{"compound": "tetragonal VMgO2", "space_group": "P4/mmm", "system": "temperature: 300", "method": "Boltzmann equation in r²SCAN+U", "remark": "without scattering by spins", "mean lattice thermal conductivity at 300 K by the Boltzmann equation in r2SCAN+U [W/(m K)]": 34.48, "lattice thermal conductivity in r2SCAN+U at 300 K in the worst direction [W/(m K)]": 21.43, "ratio of the lattice thermal conductivity in r2SCAN+U at 300 K in the best direction to that in the worst": 1.9}